Simulation summary

SevenNet-l3i5 (machine-learned potential) predicts that ZrZnP (P-62m) has a cell volume (9 atoms) of 148.7 Å³. r2SCAN predicts that Mg₃Se₂Sn₃Te₄ (No. 12) has a unit cell volume of 673.4 Å³ and a number of formula units Z of 2. r2SCAN predicts that Fe4Co3Ru (R-3m) has a conventional cell volume (hexagonal axes, 24 atoms) of 286.8 Å³ and a volume per atom of 11.95 Å³. PBE gives Cs₂OS₃Y₂ (No. 6) a unit cell volume (Z = 1) of 220.0 Å³.